DFT results

When CaMg3Se4 (#8) (under uniaxial strain of -2.4% in the [010] direction) is calculated with LDA, the computed smallest direct gap is 2.349 eV.
When CsGaCdBr6 (#149) (in the unit cell of CsScCdBr6) is calculated with r2SCAN, the computed smallest direct gap is 2.990 eV.
When AlB5Sb5As (#6) is calculated with HISS, the computed smallest direct gap is 1.392 eV and the hole mass (harmonic mean over directions) is 0.228 m_e.
When B2Br3I3 (Pm) (at 2 GPa) is calculated with HSE06+D3, the computed smallest direct gap is 3.869 eV.
We ran HSE12s on Mg3Cd3SSe5 (#156) and found that its computed smallest direct gap is 2.153 eV.
We ran HSE12s on LuAgTe2 (#164) and found that its computed smallest direct gap is 2.159 eV.
We ran HSE06 on ScAl2Ga2N5 (#44) and found that its computed smallest direct gap is 3.906 eV.
We ran PBEsol on Cs3LiPd2H4 (#38) and found that its computed smallest direct gap is 0.582 eV.
We ran SCAN+rVV10 on a two-dimensional structure of GaGeSe (#166) (2L) and found that its computed smallest direct gap is 0.729 eV.
When Rb2MgCdF6 (#225) is calculated with HSE06, the computed smallest direct gap is 7.140 eV.
We ran HSE12 on Ga5PSb4(100) surface (#44) (8.5 Å thick) and found that its computed smallest direct gap is 1.524 eV.
We ran HSE06 on chalcopyrite cadmium tin diarsenide and found that its computed smallest direct gap is 0.283 eV. Experiment gives it a band gap of 0.26 eV (chalcopyrite, 298 K).